First-principles data

r2SCAN+D3(BJ) gives C4H12Br2CuN20 (space group P4nc, no. 104) a ΔEf of 0.0 eV atom⁻¹.
HSE06 gives SrCu3O4 (space group Pm-3n, no. 223) a theoretical bandgap of 2.3 eV.